DFT results

According to r2SCAN, RhHf2 (space group I4/mmm) has a real part of the dielectric function at 633 nm of 7.6 and an imaginary permittivity ε″ at 633 nm of 22.

At the r2SCAN+rVV10 level, the TeO3(01-12)/MnF2(100) interface shows an interfacial work of separation of 1.46 J/m², a shortest interfacial contact distance of 1.93 Å and an interfacial dipole shift of 2.79 eV.

According to SevenNet-l3i5 (machine-learned potential), Cu7Ru3 (space group Cm) has an isotropic shear modulus μ (Hill approximation) of 36.92 GPa, a VRH Young's modulus of 102.9 GPa, a ν_H of 0.393, a polycrystalline P-wave velocity of 4.629 km s⁻¹, a polycrystalline transverse sound velocity of 1.942 km s⁻¹ and a Debye characteristic temperature from elastic data of 280.4 K.

According to r2SCAN with spin–orbit coupling, n-type conduction in Ag2GeTe3 (space group Cmc2_1) (remark: The undoped crystal's own electrons and holes change the coefficient by 10 μV/K or more up to 10¹⁹ per cm³ at 600 K and up to 10²⁰ at 900 K, and the second set's often at heavier doping and lower temperature too. Those values hang on the gap, and on giving electrons and holes the same relaxation time. r2SCAN usually makes a gap too narrow. HSE06 gives these bands a gap of 0.44 eV) has a (PF/τ)_max (300 K) of 8.9 ×10¹⁰ W/(m K² s), a (PF/τ)_max (600 K) of 20 ×10¹⁰ W/(m K² s) and a (PF/τ)_max (900 K) of 25 ×10¹⁰ W/(m K² s).

At the r2SCAN+U level, quadruple perovskite Mn4Cu3YbO12 shows a Mn NQCC (absolute value) of 10.3 MHz, a highest-frequency Mn NQR line of 3.07 MHz, an electric field gradient (EFG) V_zz at oxygen nuclei of -8.23 ×10²¹ V/m², an asymmetry parameter of the electric field gradient at O of 0.84, an O NQCC (absolute value) of 5.10 MHz and a highest-frequency O NQR line of 1.38 MHz.

According to r2SCAN, SnPd2Ca (space group Fm-3m) has an E_form of -0.7 eV/atom.

According to r2SCAN and r2SCAN+rVV10, C2H3CuN4 (space group P21/c) has a static dielectric constant ε_0 of 4.

According to HSE06, an aluminum-on-lithium antisite (Al_Li) in Al3LiCs2F12 (space group R-3m) (remark: further charges may be stable) has a transition level (+2/0) above E_v of 8.10 eV and a transition level (+2/0) below E_c of 1.52 eV.